DFT results

Q: What does DFT-r2SCAN give for IrCuSi2 in P-3m1?
A: The conventional cell volume (Z = 20) is 1138 Å³.

Q: What does PW91 give for face-centered cubic gold?
A: The unit-cell volume is 72.79 Å³, the number of atoms in the cell is 4 and the volume per atom is 18.20 Å³.